Computed values

crystal; symmetry; system; theory; phonon thermal conductivity along the a axis [W/mK]; b-axis lattice thermal conductivity [W/mK]; κ_lat (c axis) [W/mK]
Ca3SiO; Pnma; at 300 K; r²SCAN; 3.3; 3.4; 3.6